- zinc-blende CdTe (F$\bar{4}$3m, cubic), at p = 1 GPa: GGA-PBEsol (remark: doubtful: two programs disagree under PBEsol) mean linear expansion coefficient α at 300 K 2.991 ×10⁻⁶ K⁻¹ [measured: CdTe (zincblende, F-43m) at ambient pressure: linear thermal expansion coefficient 4.9 10⁻⁶/K (average)]